Simulation summary

Sc$_{3}$InS$_{6}$ (#146), S vacancy, site 9b at 0.0 0.69 0.6 | HSE06 (remark: further charges may be stable) | (2+/0) charge transition level above the VBM 1.77 eV | (2+/0) charge transition level below the CBM 0.63 eV
Mg3CdTe4 (P-4m2), interstitial H | r²SCAN+rVV10 with HSE06 band edges | (+/-) charge transition level above the VBM 1.29 eV | (+/-) charge transition level below the CBM 1.48 eV